First-principles data

[PET-OMAD-S (machine-learned potential)] Ge2C in Imma: volume of the unit cell = 177.8 Å³, number of formula units Z = 4
[GFN1-xTB (tight binding)] B3 BeTe: volume of the unit cell (8 atoms) = 171.4 Å³, volume per atom = 21.42 Å³